At the rev-vdW-DF2 level, WS₃ (tungsten trisulphide) (space group #60) shows a unit-cell volume of 773.9 Å³, a number of atoms in the cell of 32 and a volume per atom of 24.19 Å³. According to r²SCAN+rVV10, N₄Ti₃Zr (space group #65) has a unit-cell volume of 161.8 Å³ and a number of atoms in the cell of 16. At the MACE-MPA-0 (machine-learned potential) level, BaBiSb (space group #15) shows a unit-cell volume of 423.2 Å³ and a number of atoms in the cell of 12. At the r²SCAN+rVV10 level, In₄SSe (space group #12) shows a unit-cell volume of 308.8 Å³ and a number of formula units Z of 2. According to GGA-PBEsol, CuGa₃Y₂ (space group #8) has a unit-cell volume (12 atoms) of 227.0 Å³. According to GGA-PBE, Pd (palladium) has a unit-cell volume of 61.95 Å³ and a number of atoms in the cell of 4. According to PET-OMat-S (machine-learned potential), Pb₃SSe₅Sn₃ (space group #156) has a unit-cell volume of 341.2 Å³ and a number of atoms in the cell of 12. According to r²SCAN, ScZrTaB6 (space group P6mm) has a unit-cell volume (9 atoms) of 87.57 Å³. According to r²SCAN, BNbO₄ (space group #141) has a unit-cell volume of 213.1 Å³ and a number of atoms in the cell of 24. At the LDA level, BCaN₂Na (space group #119) shows a unit-cell volume (10 atoms) of 168.6 Å³. At the HSE06 level, Ba₄ClI₄Sb (space group #71) shows a unit-cell volume of 930.2 Å³ and a number of atoms in the cell of 20. According to r²SCAN+U, CaMnO2 (space group R-3m) has a unit-cell volume (hexagonal axes, 12 atoms) of 147.2 Å³.